DFT results

KMnTe2 (space group I-4m2)
functional: r2SCAN+rVV10
resistivity times mean free path along worst axis: 70.6 ×10⁻¹⁶ Ω m²
spin polarisation of current: 100 %